{"formula": "hafnium aluminum silicide (Hf2AlSi2)", "sg": "No. 71", "case": "dilute limit of As doping", "xc": "r2SCAN meta-GGA", "remark": "it replaces Si", "enthalpy of solution at saturation [eV]": 1.78, "volume change [Å³ per solute atom]": 2.3}
{"formula": "Y3Cu4Ge4", "sg": "Immm", "case": "dilute P solute", "xc": "r2SCAN meta-GGA", "remark": "it replaces Ge", "enthalpy of solution at saturation [eV]": 0.56, "volume change [Å³ per solute atom]": -4.7}
{"formula": "TiNiSi-type MnCoGe", "case": "dilute limit of Ga doping", "xc": "r2SCAN meta-GGA", "remark": "it replaces Ge", "enthalpy of solution at saturation [eV]": 0.42, "volume change [Å³ per solute atom]": -0.7}
{"formula": "cobalt nitride (Co2N)", "sg": "No. 58", "case": "dilute O at the N position", "xc": "r2SCAN meta-GGA", "enthalpy of solution at saturation [eV]": 1.37, "volume change [Å³ per solute atom]": 5.7}
{"formula": "CaZn2 intermetallic", "sg": "No. 194", "case": "dilute limit of Mo doping", "xc": "r2SCAN meta-GGA", "remark": "it replaces Zn", "enthalpy of solution at saturation [eV]": 1.61, "volume change [Å³ per solute atom]": 3.8, "magnetic moment of the solute atom [Bohr magnetons]": 1.6}
{"formula": "SrCu4Sn2 intermetallic", "sg": "No. 140", "case": "dilute limit of Cr doping", "xc": "r2SCAN meta-GGA", "remark": "it replaces Cu", "enthalpy of solution at saturation [eV]": 0.63, "volume change [Å³ per solute atom]": 7.0, "magnetic moment of the solute atom [Bohr magnetons]": 3.4}
{"formula": "Sc3SnC", "sg": "Pm-3m", "case": "dilute Al solute", "xc": "r2SCAN meta-GGA", "remark": "it replaces Sn", "enthalpy of solution at saturation [eV]": -0.24, "volume change [Å³ per solute atom]": -1.7, "binding energy Eb of the most strongly bound adjacent solute–vacancy pair [eV]": -0.20}
{"formula": "Ca2RhCu3 intermetallic", "sg": "No. 166", "case": "dilute limit of Si doping", "xc": "r2SCAN meta-GGA", "remark": "it replaces Cu", "enthalpy of solution at saturation [eV]": 0.71, "volume change [Å³ per solute atom]": 1.1}
{"formula": "B2 TiRe", "case": "dilute limit of Cu doping", "xc": "r2SCAN meta-GGA", "remark": "it replaces Re", "enthalpy of solution at saturation [eV]": 0.10, "volume change [Å³ per solute atom]": -0.4}
{"formula": "lanthanum ruthenium arsenide (LaRu2As2)", "sg": "No. 139", "case": "dilute limit of Al doping", "xc": "r2SCAN meta-GGA", "remark": "it replaces As", "enthalpy of solution at saturation [eV]": 0.95, "volume change [Å³ per solute atom]": -0.1}
{"formula": "Ti2AlC MAX phase", "case": "dilute limit of Ru doping", "xc": "r2SCAN meta-GGA", "remark": "it replaces Al", "enthalpy of solution at saturation [eV]": 1.86, "volume change [Å³ per solute atom]": -5.6, "magnetic moment of the solute atom [Bohr magnetons]": 0.2}
{"formula": "vanadium sulfide (V3S)", "sg": "No. 133", "case": "dilute limit of Mn doping", "xc": "r2SCAN meta-GGA", "remark": "it replaces S", "enthalpy of solution at saturation [eV]": 0.62, "volume change [Å³ per solute atom]": 2.9}
{"formula": "scandium palladium germanide (ScPdGe)", "sg": "No. 189", "case": "dilute B at the Ge position", "xc": "r2SCAN meta-GGA", "enthalpy of solution at saturation [eV]": 1.16, "volume change [Å³ per solute atom]": -10.0}
{"formula": "Y5Sn3", "sg": "P63/mcm", "case": "dilute Si solute", "xc": "r2SCAN meta-GGA", "remark": "it replaces Sn", "enthalpy of solution at saturation [eV]": 0.17, "volume change [Å³ per solute atom]": -10.4}
{"formula": "Y5In2Bi2 intermetallic", "sg": "No. 64", "case": "dilute limit of Mn doping", "xc": "r2SCAN+rVV10", "remark": "it replaces In", "enthalpy of solution at saturation [eV]": 0.48, "volume change [Å³ per solute atom]": -6.1, "magnetic moment of the solute atom [Bohr magnetons]": -3.9}